DFT results

rev-vdW-DF2 predicts that Cd<sub>4</sub>SnS<sub>4</sub>Te (R3m, no. 160) has a volume of the unit cell (hexagonal axes, Z = 3) of 696.7 Å³.
MACE-MPA-0 (machine-learned potential) gives B1 CrC a volume of the unit cell (Z = 4) of 64.84 Å³.
DFT (r2SCAN) predicts that MgCu2-type YFe<sub>2</sub> has a volume of the conventional unit cell (Z = 8) of 398.9 Å³ and a volume per atom of 16.62 Å³.
DFT-PBEsol predicts that Co<sub>2</sub>GaGe (cobalt gallium germanide) (Fm-3m, no. 225) has a unit-cell volume (Z = 4) of 186.6 Å³.
r2SCAN+U gives GeVMoO6 (Pc) a cell volume of 184.1 Å³ and a number of formula units Z of 2.
DFT-PBE predicts that rock-salt HfC (Fm-3m) has a conventional cell volume of 100.9 Å³, a number of formula units Z of 4 and a volume per atom of 12.61 Å³.
DFT (LDA) predicts that MgZn3SeSTe2 (Pm) has a unit-cell volume of 197.6 Å³ and a number of formula units Z of 1.
DFT-PBEsol gives the Mn-Cu compound Mn<sub>3</sub>Cu (Pmmn, no. 59) (remark: doubtful) a unit cell volume of 85.49 Å³, a number of formula units Z of 2 and a volume per atom of 10.69 Å³.
SCAN gives PbSi<sub>2</sub> (lead silicide) (P3m1, no. 156) a unit cell volume (12 atoms) of 308.9 Å³.
LDA+U predicts that Na<sub>2</sub>PdO<sub>3</sub> (sodium palladium oxide) (C2/m, no. 12) has a unit-cell volume of 255.1 Å³, a number of atoms in the cell of 24 and a volume per atom of 10.63 Å³.
DFT-PBEsol gives RhGaS (Pmn21) a cell volume of 94.65 Å³, a number of atoms in the cell of 6 and a volume per atom of 15.78 Å³.
DFT (r2SCAN) predicts that MoMn<sub>3</sub>B<sub>4</sub> (molybdenum manganese boride) (Pm, no. 6) has a cell volume (8 atoms) of 72.48 Å³.
DFT (r2SCAN) gives Cu3ScAl2O6 (C2/m) a volume of the unit cell of 259.6 Å³ and a number of atoms in the cell of 24.
SevenNet-0 (machine-learned potential) predicts that zircon-type LuVO<sub>4</sub> (I4<sub>1</sub>/amd, no. 141) has a unit cell volume (Z = 4) of 313.9 Å³.
optB88-vdW predicts that Sr2CdO3 (P-3m1) has a cell volume of 95.38 Å³ and a number of formula units Z of 1.
TPSS predicts that NaLiTa2Se6 (Cmmm) has a unit cell volume (20 atoms) of 471.7 Å³.